{"formula": "SrTeO4", "sg": "Pbcn", "case": "(010) surface, slab: large", "xc": "the study of adsorption in HSE06+D4 (starting from r²SCAN's structures)", "adsorption energy of OH by HSE06+D4 [eV]": 2.06}